First-principles data

Task: estimate the DFT-LDA result for TiSi2C3 in P3m1.
Answer: unit cell volume (Z = 2) 132.1 Å³

Task: estimate the HSE06 hybrid DFT result for Ti4FeZn intermetallic in P4/mmm.
Answer: unit cell volume (6 atoms) 90.29 Å³

Task: estimate the LAK result for spinel cadmium indate.
Answer: unit cell volume 803.0 Å³ and number of atoms in the cell 56

Task: estimate the SCAN result for BrCl2CsSn in P4/mmm.
Answer: unit cell volume 180.4 Å³ and number of atoms in the cell 5

Q: What does r2SCAN+U give for NiCoF6 (nickel cobalt fluoride) in P-1?
A: The unit cell volume (Z = 2) is 181.3 Å³ and the volume per atom is 11.33 Å³.

Task: estimate the DFT (PBEsol) result for Ba2Zr2Ti3O12 (barium zirconium titanium oxide) in R-3.
Answer: unit cell volume (hexagonal axes, Z = 3) 716.3 Å³

Q: What does LAK give for CaPbHf2O6 (calcium lead hafnium oxide) in Pmm2?
A: The unit cell volume (10 atoms) is 142.0 Å³ and the volume per atom is 14.20 Å³.

Q: What does DFT (PBEsol) give for Co2PbGe2 (cobalt lead germanide) in P-3m1?
A: The unit cell volume (Z = 1) is 79.31 Å³.

Task: estimate the r2SCAN meta-GGA result for Ca2Au2Sn intermetallic in P4/mbm.
Answer: unit cell volume (Z = 2) 242.0 Å³ and volume per atom 24.20 Å³

Q: What does BEEF-vdW give for Ta6C5 (tantalum carbide) in C2/m?
A: The unit cell volume (Z = 2) is 266.0 Å³.

Q: What does PET-OMat-S (machine-learned potential) give for BaCaNi2Si2 (barium calcium nickel silicide) in P4mm?
A: The unit cell volume is 134.6 Å³, the number of formula units Z is 1 and the volume per atom is 22.44 Å³.

Task: estimate the DFT (PBEsol) result for GeK2Na2O4 in C2/m.
Answer: unit cell volume (18 atoms) 261.2 Å³

Q: What does DFT-LDA give for LaCu2GaGe (lanthanum copper gallium germanide) in I4mm?
A: The unit cell volume is 172.9 Å³ and the number of atoms in the cell is 10.

Task: estimate the HSE06 hybrid DFT result for Bi4ZnO9 (bismuth zinc oxide) in P2/c.
Answer: unit cell volume 402.4 Å³ and number of formula units Z 2

Q: What does RPBE give for rock-salt AgCl in Fm-3m?
A: The unit cell volume is 192.1 Å³ and the number of atoms in the cell is 8.

Q: What does rev-vdW-DF2 give for Zr5Sn3 intermetallic in P63/mcm?
A: The unit cell volume (Z = 2) is 359.8 Å³ and the volume per atom is 22.49 Å³.

Task: estimate the r2SCAN+rVV10 result for K2CuVTe4 (potassium copper vanadium telluride) in Fddd.
Answer: unit cell volume 2081 Å³ and number of formula units Z 8

Task: estimate the r2SCAN meta-GGA result for ZrScCu intermetallic in P4/nmm.
Answer: unit cell volume (Z = 2) 117.5 Å³

Task: estimate the r2SCAN+rVV10 result for Cs2KAg2Cl5 (cesium potassium silver chloride) in Immm.
Answer: unit cell volume 626.8 Å³ and number of atoms in the cell 20

Task: estimate the DFT (PBEsol) result for Al2As5B2Ga in R3m.
Answer: unit cell volume (hexagonal axes) 571.3 Å³ and number of atoms in the cell 30

Q: What does r2SCAN meta-GGA give for Ni4AgAl5 intermetallic in P4/mmm?
A: The unit cell volume (10 atoms) is 125.8 Å³ and the volume per atom is 12.58 Å³.

Q: What does r2SCAN+D3(BJ) give for Ga2SeTe in R3m?
A: The unit cell volume (hexagonal axes) is 330.4 Å³, the number of formula units Z is 3 and the volume per atom is 27.54 Å³.

Q: What does r2SCAN+D3(BJ) give for Ga4AlN5 (gallium aluminum nitride) in R3m?
A: The unit cell volume (hexagonal axes) is 332.6 Å³ and the number of formula units Z is 3.

Q: What does PET-OMAD-S (machine-learned potential) give for LaInCuTeSe2 in Pm?
A: The unit cell volume (12 atoms) is 327.2 Å³.

Task: estimate the r2SCAN meta-GGA result for W2TeSe3 in R3m.
Answer: unit cell volume (hexagonal axes) 838.8 Å³ and number of atoms in the cell 36

Q: What does PET-OMat-S (machine-learned potential) give for HfPd2Ag intermetallic in I4/mmm?
A: The unit cell volume is 134.1 Å³ and the number of formula units Z is 2.

Task: estimate the r2SCAN meta-GGA result for Pt3MgO6 (platinum magnesium oxide) in Cmmm.
Answer: unit cell volume (Z = 2) 224.1 Å³

Task: estimate the DFT-LDA result for Hg2STe in R3m.
Answer: unit cell volume (hexagonal axes) 347.9 Å³ and number of atoms in the cell 12

Task: estimate the rev-vdW-DF2 result for Hf2ZrSeTe5 in P3m1.
Answer: unit cell volume 260.7 Å³, number of atoms in the cell 9 and volume per atom 28.97 Å³

Task: estimate the r2SCAN meta-GGA result for Ta10O11 (tantalum oxide) in P4/mmm.
Answer: unit cell volume (Z = 1) 271.5 Å³

Task: estimate the CHGNet 0.3.0+D3(BJ) (machine-learned potential) result for GeO6Si2 in C2.
Answer: unit cell volume 235.3 Å³ and number of formula units Z 2

Q: What does r2SCAN meta-GGA give for B19 PdTi in Pmma?
A: The unit cell volume is 61.93 Å³ and the number of atoms in the cell is 4.